We ran PBEsol+DMFT at 600 K with a fixed double counting, paramagnetic on Sn₃Co₂Fe (space group Cmmm, #65) (double counting: fixed, bands: pbesol, kelvin: 600) and found that its energy gap from paramagnetic DMFT is 0.0 eV, its effective mass enhancement from dynamical mean-field theory is 3.29, its DMFT Sommerfeld coefficient C_el/T per formula unit is 107.5 mJ/(mol K²), its maximum persistent local magnetic moment along one axis in the paramagnetic state (DMFT) is 1.91 μB and its highest DMFT-calculated instantaneous local moment along the quantization axis is 2.32 μB. We ran r2SCAN on SnZn₃Y₄ (space group R3̄m, #166) and found that its bare plasma frequency ω_pl is 2.63 eV, its rms band velocity at the Fermi level is 3.14 ×10⁵ m/s, its product of resistivity and mean free path is 24.9 ×10⁻¹⁶ Ω m², its lowest free-carrier plasma energy is 2.27 eV, its maximum plasma frequency is 2.79 eV and its ρ × λ (best axis) is 22.5 ×10⁻¹⁶ Ω m².